{"compound": "rhombohedral Ga2S2Te", "space_group": "R-3m, no. 166", "method": "HSE06+D3(BJ)", "remark": "doubtful: it includes the strain energy of another functional's geometry", "formation energy [eV/atom]": -0.53}
{"compound": "Pb4ZrTiO12", "space_group": "Cmmm", "method": "r2SCAN+rVV10", "formation energy [eV/atom]": -1.83}
{"compound": "monoclinic CuGaOS", "space_group": "P21/c, no. 14", "system": "Mg_Cu, optimal growth conditions for forming the defect", "method": "r2SCAN with HSE06 band edges", "defect formation energy of the +1 charge state for EF at the valence band edge [eV]": 1.39, "defect formation energy of the 0 charge state for EF at the valence band edge [eV]": 2.69}
{"compound": "NaBeMnF5", "space_group": "P-1", "method": "r2SCAN+U", "maximum atomic magnetic moment μ_max [μ_B]": 4.20, "μ_0M_s [T]": 0.00, "energy of the lowest non-ferromagnetic order relative to the ferromagnetic state [meV per magnetic atom]": -8}
{"compound": "Cd2SeTe", "space_group": "Pmm2", "system": "neutral Cd vacancy (site 5 of 6), 24-atom cell, from the pure elements", "method": "PET-OMat-S (machine-learned potential)", "E_form [eV]": 2.43}
{"compound": "rhombohedral ZnMnIn2O6", "space_group": "R3, no. 146", "method": "r2SCAN+U shifted to the HSE06 gap", "absorption threshold for vertical transitions at α = 1 μm⁻¹ [eV]": 3.49, "calculated energy difference ΔE (absorption onset minus band gap) [eV]": 0.16, "absorption threshold for vertical transitions at α = 10 μm⁻¹ [eV]": 3.69, "α at 589 nm (direct transitions only) [per μm]": 0.00, "theoretical maximum power conversion efficiency of a 0.5 μm thick solar cell from direct absorption [%]": 1.2}
{"compound": "trigonal Ba3SeS2", "space_group": "P-3m1, no. 164", "method": "r2SCAN and r2SCAN+rVV10", "maximum polar LO phonon wavenumber [cm^-1]": 247}
{"compound": "monoclinic HfZr2Ni2Pd2As4", "space_group": "Pm, no. 6", "method": "DFT (r2SCAN)", "nearest-neighbour Ni–As distance [Å]": 2.37, "nearest-neighbour Pd–As distance [Å]": 2.47, "nearest-neighbour Zr–As distance [Å]": 2.61, "nearest-neighbour Hf–As distance [Å]": 2.76}
{"compound": "hexagonal Ti6NiS2", "space_group": "P-62m, no. 189", "method": "DFT (r2SCAN)", "Bader partial charge averaged over Ti sites [e]": 0.97, "Bader partial charge averaged over Ni sites [e]": -2.21, "Bader partial charge averaged over S sites [e]": -1.80}
{"compound": "orthorhombic MgAuZn4", "space_group": "Cmcm, no. 63", "method": "DFT (r2SCAN)", "wavelength of the reflectance dip [nm]": 510, "dip reflectivity R_dip [%]": 76}
{"compound": "Ba7Ca(O2)8", "space_group": "Cm", "method": "DFT-PBEsol", "average volume per atom [Å^3/atom]": 15.8}
{"compound": "orthorhombic SrCaPd2Sn4", "space_group": "Amm2, no. 38", "system": "(100) facet, a half layer of SrPd termination above Sn", "method": "DFT (r2SCAN)", "γ_surf [J/m2]": 0.88}
{"compound": "HgZn4SeTe4", "space_group": "Cm", "method": "HISS", "calculated minimum direct band gap [eV]": 1.679}
{"compound": "RuRh4Pt4", "space_group": "I4/mmm", "method": "DFT (r2SCAN)", "resistivity–mean free path product along the worst axis [×10⁻¹⁶ Ω m²]": 5.79, "current spin polarisation P [%]": 19}
{"compound": "orthorhombic NaSrAs", "space_group": "Pnma, no. 62", "method": "hybrid DFT (HSE06)", "calculated bandgap energy [eV]": 1.70}
{"compound": "hexagonal La3ZnGa3Ge2", "space_group": "P-62m, no. 189", "method": "DFT (r2SCAN)", "wavelength of the reflectance dip [nm]": 670, "dip reflectivity R_dip [%]": 56}
{"compound": "CdHgSeTe", "space_group": "Cm", "method": "DFT (r2SCAN)", "lattice constant a [Å]": 19.50, "length of lattice vector b [Å]": 4.518, "lattice parameter c [Å]": 9.026, "conventional unit cell angle β [degrees]": 103.4}
{"compound": "rhombohedral Li2PaPt2", "space_group": "R-3m, no. 166", "method": "DFT (r2SCAN)", "wavelength of the reflectance dip [nm]": 610, "dip reflectivity R_dip [%]": 48}
{"compound": "HfTi2TaN4", "space_group": "Pmm2", "method": "DFT-PBEsol", "average DOS within approximately ±0.4 eV of the Fermi level [states/eV per atom]": 0.396}
{"compound": "orthorhombic K2AgAu", "space_group": "Cmcm, no. 63", "method": "r2SCAN+rVV10", "calculated density [g/cm^3]": 5.45, "decomposition energy ΔEd (compound minus competing phases) [meV/atom]": 18, "cohesive energy per atom [eV/atom]": 2.33, "electronic DOS g(EF) [per eV per atom]": 0.20}
{"compound": "trigonal KTlBaCl6", "space_group": "P-31c, no. 163", "method": "r2SCAN+rVV10", "DOS-weighted average of E − E_VBM over occupied Ba 5p states [eV]": -10.51, "number of electrons in occupied 3p states per Cl atom": 5.6, "DOS-weighted average of E − E_VBM over occupied Cl 3p states [eV]": -0.93}
{"compound": "TiO2(112) (I41/amd) on ZnS(100) (F-43m), fit 2", "method": "r2SCAN+rVV10", "ideal work of separation (W_sep) [J/m2]": 1.17, "minimum interfacial distance [Å]": 2.00, "potential step due to the interface dipole [eV]": -0.837}
{"compound": "triclinic MgCdZn8Te10", "space_group": "P1, no. 1", "system": "Zn_Te⁰ (site 8 of 10), 40-atom supercell, referenced to the pure elements", "method": "r2SCAN+D3(BJ)-ATM", "remark": "doubtful", "E_form [eV]": 3.72}
{"compound": "cubic MgVO2", "space_group": "Fd-3m, no. 227", "system": "for T = 300 K", "method": "r2SCAN+U", "phonon frequency below which 50% of the heat is carried [cm^-1]": 92, "phonon frequency below which 90% of the heat is carried [cm^-1]": 240}